Calculated properties

Crystal; Space group; System; Method; Remark; Result
wurtzite-derived beryllium silicon nitride; -; -; r²SCAN; -; static dielectric constant 8.4
SrLaNi2Sn4 intermetallic; Amm2, No. 38; -; r²SCAN; -; "elastic stiffness constant C44 32.6 GPa; elastic stiffness constant C55 46.7 GPa; elastic stiffness constant C66 39.0 GPa"
strontium palladium fluoride Sr2PdF6; Cmce, No. 64; -; r²SCAN; -; "electric field gradient V_zz at Sr 2.35 ×10²¹ V/m²; electric field gradient asymmetry η at the strontium nucleus 0.70; modulus of the strontium nuclear quadrupole coupling e²Qq/h 17.3 MHz; Sr NQR frequency ν_NQR (highest line) 2.77 MHz"
Pt2Al3 intermetallic; P-3m1, No. 164; -; r²SCAN; -; "TCR at 300 K 0.39 % per K; electrical resistivity at 77 K 0.77 μΩ·cm; 8 nm wire resistivity at 300 K along the best of three axes 20 μΩ·cm; current-weighted average electron MFP ⟨ℓ⟩ at 300 K 31 nm; Drude relaxation time at 300 K 26 fs; electron thermal conductivity k_e at 300 K (WF law) 120 W/m-K"
Sr4CoNi3Ga8; Cm; -; HSE; -; density of electronic states g(E) within roughly 0.4 eV on either side of the Fermi level 0.416 states/eV per atom
CoAsTe; P213, No. 198; -; HISS; -; calculated min. direct gap 1.423 eV
cobalt palladium selenide Co4PdSe8; F-43m, No. 216; -; r²SCAN; -; bulk modulus 75 GPa
Na3Sc2SbSe6; C2/m; -; HSE; -; calculated E_gap 2.40 eV
PuAsTe; P4/nmm; -; r2SCAN-L; doubtful: it includes the strain energy of another functional's geometry; formation energy -1.09 eV atom⁻¹
BiSbTeSe2; R3m; -; r²SCAN; -; formation energy -0.31 eV atom⁻¹
La4GeCBi; Cmcm, No. 63; -; r²SCAN; -; total magnetic moment per atom 0.05 Bohr magnetons per atom
platinum zinc silicide Pt7ZnSi2; I4/mmm, No. 139; -; r²SCAN; -; "unscreened free-carrier plasma energy ħω_p 3.99 eV; minimum unscreened plasma energy over polarizations 3.88 eV; lowest plasmon energy ħω_pl 19.81 eV; −ε_1/ε_2 at 633 nm 0.20; percentage of solar radiation absorbed by an opaque slab 36 %; visible light transmission (VLT) through a 10 nm film 19 %"
CsCd2BO3Cl2; R32, No. 155; -; mBEEF; -; formation energy -1.93 eV atom⁻¹
calcium palladium silicide CaPd3Si2; P6/mmm, No. 191; -; r²SCAN; -; "Ca 3d projected DOS at the Fermi level (states/eV per Ca atom) 0.43; Pd 4d projected DOS at the Fermi level (states/eV per Pd atom) 0.19; Si 3p projected DOS at the Fermi level (states/eV per Si atom) 0.41"
dibismuth trimolybdenum dodecaoxide (Bi2Mo3O12); P21/c, No. 14; Bi on the Mo site, site 4e at 0.04 0.61 0.42; r2SCAN with HSE06 band edges; -; "acceptor ionization energy (0/-1) 0.90 eV; trap depth E_c − E_t (0/-1) 2.78 eV"
CaLaCuSe2S; Cmcm, No. 63; hole-type charge carriers; r2SCAN + SOC; -; "highest power factor normalised by the relaxation time at 300 K 10 ×10¹⁰ W/(m K² s); highest power factor normalised by the relaxation time at 600 K 27 ×10¹⁰ W/(m K² s); highest power factor normalised by the relaxation time at 900 K 38 ×10¹⁰ W/(m K² s)"